Computed values

monoclinic LuNiO2 [P2_1/m, monoclinic] by r2SCAN+U (remark: the magnetic order is undecided) => magnetic moment 1.0 μB per formula unit
tetragonal CoGa2N3 [P-4m2, tetragonal] by r²SCAN => magnetic moment 0.00 μB per formula unit
cubic NaLi3Mo2Tc2O12 [Pn-3, cubic] by r²SCAN => magnetic moment 0.00 μB per formula unit
Na3ThCl7 [P63mc] by r2SCAN+rVV10 => magnetic moment 0.00 μB per formula unit
Cs2Ni3PbF12 [R-3m] by PBE+U (remark: another spin order may be lower) => magnetic moment 2.00 μB per formula unit
triclinic YSc2Ge6SbTe12 [P-1, triclinic] by r²SCAN => magnetic moment 0.00 μB per formula unit
MnBi2FeO6 [R-3] by r²SCAN (remark: another spin order may be lower) => magnetic moment 7.15 μB per formula unit
Cu2PtAl [F-43m] by GGA-PBE => magnetic moment 0.00 μB per formula unit
monoclinic CsBiO2 [C2/c, monoclinic] by HSE => magnetic moment 0.00 μB per formula unit
monoclinic Rb3AcBr6 [P2_1/c, monoclinic] by r2SCAN+rVV10 => magnetic moment 0.00 μB per formula unit
monoclinic Tl2BaMnBr6 [P2_1/c, monoclinic] by r2SCAN+U+rVV10 => magnetic moment 0.00 μB per formula unit
hexagonal Zr2VC [P6_3/mmc, hexagonal] by HSE03 (remark: another spin order may be lower) => magnetic moment 1.54 μB per formula unit
triclinic Mg2CuAs2O8 [P-1, triclinic] by AM05 (remark: other calculations of this phase find no net moment) => magnetic moment 1.00 μB per formula unit
monoclinic FeTa2O6 [C2/m, monoclinic] by r²SCAN (remark: another spin order may be lower) => magnetic moment 4.00 μB per formula unit
zincblende SnGe by r2SCAN+rVV10 => magnetic moment 0.00 μB per formula unit
cubic Gd3ZnO [Pm-3m, cubic] by r²SCAN => magnetic moment 0.00 μB per formula unit
orthorhombic Ga2MoO5 [Pnnm, orthorhombic] by r²SCAN => magnetic moment 0.00 μB per formula unit
tetragonal Fe4STe3 [P4mm, tetragonal] by r²SCAN (remark: other calculations of this phase find no net moment) => magnetic moment 9.01 μB per formula unit
cubic Si3As4 [P-43m, cubic] by r²SCAN => magnetic moment 0.00 μB per formula unit
hexagonal NaPt2AlO6 [P6_3/mcm, hexagonal] by r²SCAN => magnetic moment 0.00 μB per formula unit
tetragonal MgBe2Cl6 [I-42d, tetragonal] by HSE => magnetic moment 0.00 μB per formula unit
ThMnB2 [Pnma] by r²SCAN => magnetic moment 0.00 μB per formula unit
HoOCl [P4/nmm] by r2SCAN+rVV10 (remark: 4f moments left out) => magnetic moment 0.00 μB per formula unit
triclinic Cr3Sb(PO4)6 [P1, triclinic] by r2SCAN+U => magnetic moment 5.00 μB per formula unit
tetragonal MoFe2AlN [P4/mmm, tetragonal] by r2SCAN+rVV10 (remark: another spin order may be lower) => magnetic moment 4.05 μB per formula unit
KZn4Sb3O12 [R3] by r²SCAN => magnetic moment 0.00 μB per formula unit
cubic PuIn3 [Pm-3m, cubic] by GGA-PBEsol (remark: not the ground state; doubtful) => magnetic moment 5.64 μB per formula unit
tetragonal Y14ScIn [P4/mmm, tetragonal] by r²SCAN => magnetic moment 0.00 μB per formula unit
cubic PbSrRu2O6 [Fm-3m, cubic] by GGA-PBE (remark: doubtful: the run may have ended in a false, metastable or unconverged electronic or spin state) => magnetic moment 0.00 μB per formula unit
monoclinic TlAlSe2 [C2/c, monoclinic] by GGA-PBE => magnetic moment 0.00 μB per formula unit
B20 RuGe by r²SCAN => magnetic moment 0.00 μB per formula unit
tetragonal Ag2BeBr4 [I-42m, tetragonal] by r2SCAN+rVV10 => magnetic moment 0.00 μB per formula unit